{"formula": "Bi2TeO5", "sg": "P21/c, #14", "xc": "r²SCAN", "elastic stiffness C46 [GPa]": 9.1}
{"formula": "Tl3CoCl6", "sg": "Cmc21", "xc": "r2SCAN+U+rVV10", "thallium 6s density of states at the Fermi energy per eV per thallium atom": 0.55, "thallium 6p density of states at the Fermi energy per eV per thallium atom": 0.043, "cobalt 3d density of states at the Fermi energy per eV per cobalt atom": 0.19, "chlorine 3p density of states at the Fermi energy per eV per chlorine atom": 0.43}
{"formula": "La2Cu2Ga", "sg": "Immm, #71", "case": "(100) face, 6.4 Å film", "xc": "HSE06", "density of electronic states g(E) within roughly 0.2 eV on either side of the Fermi level [states/eV per atom]": 0.590}
{"formula": "Ca3Au2Bi", "sg": "P-3m1, #164", "case": "(01-12) face", "xc": "r2SCAN+rVV10", "work function φ [eV]": 3.1}
{"formula": "cubic yttrium sesquioxide", "case": "Si_Y-H_i complex", "xc": "HSE06", "binding energy (Fermi level at the host's own trapped hole's level, isolated defects minus complex) [eV]": -0.17, "binding energy (EF = Ev + Eg/2, isolated defects minus complex) [eV]": 0.39, "binding energy (neutral defects, isolated defects minus complex) [eV]": 3.41}
{"formula": "CaNiRuO6", "sg": "C2, #5", "xc": "r2SCAN+U", "crystallographic density Dx [g/cm³]": 4.58}
{"formula": "Sr3ZnPdO6", "sg": "R-3c, #167", "case": "V_Pd", "xc": "HSE06", "remark": "further charges may be stable", "transition level ε(2−/4−) measured from the VBM [eV]": 1.83, "transition level ε(2−/4−) measured down from the CBM [eV]": 2.00}
{"formula": "YSc6InN8", "sg": "C2/m", "xc": "BLYP", "calculated band-gap energy [eV]": 0.5}